formula & space group & system & theory & remark & result \\
\hline
cubic antiperovskite Ca$_3$BiN & - & - & r2SCAN meta-GGA & - & c$_V$(298 K) 0.332 J/(g K) \\
orthorhombic FeOTe & Pmma, No. 51 & - & r2SCAN+rVV10 & - & slope of ln(magnetic moment) vs. ln(volume) 0.05; B 82.5 GPa \\
SnO & Pmn21 & In on Sn's site & r2SCAN+rVV10 with HSE06 band edges & further charges may be stable & (0/-) thermodynamic transition level above the valence band edge 0.92 eV; (0/-) thermodynamic transition level below the conduction band edge 1.16 eV \\
hexagonal Sr$_4$Pd$_5$Zn$_3$ & P$\bar{6}$m2, No. 187 & neutral argon interstitial defect (Ar$_{i}$), 36-atom host supercell & HSE06 hybrid DFT & - & average DOS within approximately ±0.4 eV of the Fermi level 0.310 states/eV per atom \\
tetragonal Al$_2$MoO$_6$ & P4$_2$/mnm, No. 136 & - & r2SCAN meta-GGA & - & electron Fröhlich parameter α$_e$ 2.11; electron polaron stabilization energy 196 meV; conduction-band polaron mass 1.7 m_0; Fröhlich α (holes) 2.48; binding energy of the hole polaron 233 meV; h⁺ polaron eff. mass 2.8 m_0 \\
cubic AgZnCr$_4$Se$_8$ & F$\bar{4}$3m, No. 216 & evaluated at temperature T = 600 K & r2SCAN meta-GGA & metallic, and in good metals electrons carry most of the heat; the lattice part leaves out scattering by electrons, so may be too high & lattice thermal conductivity 2.8 W/mK; isotopically pure lattice thermal conductivity 2.8 W/mK; phonon thermal conductivity for a grain size of 100 nm 1.8 W/mK; lattice thermal diffusivity 1.5 mm²/s; heat capacity at constant volume (C$_v$) 1.91 MJ/(m³ K); anharmonic phonon linewidth as a percentage of phonon frequency (weighted by heat capacity) 2.3 \\
AsSbTe$_3$ & R$\bar{3}$m, No. 166 & random solid solution & r2SCAN+rVV10 & - & alloy mixing energy E$_{mix}$ 8.4 meV atom⁻¹; regular-solution coefficient of the mixing energy 0.084 eV per shared site; ρ 6.23 g/cc; departure of the cell volume from Vegard's law (positive if larger) 1.1 % \\
tetragonal AgAlSnTe$_4$ & I$\bar{4}$, No. 82 & - & r2SCAN+rVV10 & - & G-modulus 15 GPa; Young's modulus of elasticity 39 GPa \\
monoclinic BiNbO$_4$ & C2/c, No. 15 & - & SevenNet-0 (machine-learned potential) & - & heat of formation -2.09 eV per atom \\
monoclinic La$_4$N$_2$Te$_3$ & C2/c, No. 15 & at the lattice parameters of La$_4$N$_2$Se$_3$ & HSE06 hybrid DFT & - & wavenumber of the lowest-lying optical phonon at the Brillouin zone centre (negative if imaginary) 65.06 cm-1 \\
cubic ScRhTe & F$\bar{4}$3m, No. 216 & +0.75% (001) biaxial strain & TPSSh & - & computed bandgap energy 0.92 eV \\
Hf4BN & Cmmm & - & DFT (PBEsol) & - & room-temperature resistivity 38.5 μΩ·cm \\
Al2B4N3P3 & C222 & -1.5% uniaxial strain along [100] & PET-OMat-S (machine-learned potential) & - & atomic volume 10.3 Å³ per atom \\
tetragonal Sr$_2$Ir$_4$Sn$_3$Ge & P$\bar{4}$m2, No. 115 & - & r2SCAN meta-GGA & - & ħω_p 3.65 eV; root mean square (RMS) electron velocity on the Fermi surface 5.00 ×10⁵ m/s; ρ$_0$ × λ 19.4 ×10⁻¹⁶ Ω m²; ω$_p$,min 1.87 eV; maximum plasma frequency 4.28 eV; ρλ along the most favorable axis 14.3 ×10⁻¹⁶ Ω m² \\
hexagonal Zr$_{10}$Al$_3$Sb$_3$ & P$\bar{6}$2m, No. 189 & - & r2SCAN meta-GGA & - & volume-normalised absorption cross-section of a small spherical particle in water over 400–700 nm 17 μm²/μm³; volume-normalised absorption cross-section of a small spherical particle in water over 700–1350 nm 4.7 μm²/μm³ \\
Pd$_2$Si (0001) [P$\bar{6}$2m] on InGaO$_3$ (0001) [P6$_3$/mmc] & - & - & r2SCAN+rVV10 & - & minimum interfacial distance 1.65 Å; interfacial dipole -0.19 eV \\
orthorhombic Na$_2$PtS$_2$ & Immm, No. 71 & - & r2SCAN meta-GGA & - & computed direct band gap 1.804 eV \\
(010)-oriented monoclinic Mg$_2$Nb$_2$O$_7$ surface & C2/m, No. 12 & MgO$_2$-terminated, with Nb$_2$O$_3$ beneath, from the bulk band edges & r2SCAN meta-GGA & - & surface ionization energy 7.41 eV \\
ZrS$_2$ (0001) [P$\bar{3}$m1] on Ba$_4$Ta$_2$O$_9$ (0001) [P6$_3$/m] & - & - & r2SCAN+rVV10 & - & interfacial work of separation 0.32 J m⁻²; minimum interfacial distance 3.27 Å; interfacial dipole 2.25 eV \\
amorphous Al2O3 & - & Ca on Al's site, mean over sites & r2SCAN meta-GGA & the same calculation in HSE06 failed its lab check; a learned potential made the glass & (0/-) thermodynamic transition level above the valence band edge 0.52 eV \\
rhombohedral Bi$_3$InTe$_6$ & R3m, No. 160 & - & rev-vdW-DF2 & - & atomic volume 33.8 Å³ per atom \\
GeSi5C5Sn & P3 & N substituting for C (site 2 of 3), 1 in 30 & MACE-MPA-0 (machine-learned potential) & - & ΔE$_{sub}$ -0.73 eV \\
orthorhombic Ac(CN$_2$)F & Cmcm, No. 63 & - & r2SCAN shifted to the HSE06 gap & - & refractive index in the long-wavelength limit 1.93; electronic contribution to the dielectric constant 3.74; 589 nm refractive index 1.97; optical anisotropy Δn in the long-wavelength limit 0.390; birefringence Δn at 589 nm 0.429; constringence 36 \\
KMg3AlSi3O10(OH)2 & P1 & - & HSE06 hybrid DFT & - & computed bandgap energy 6.13 eV \\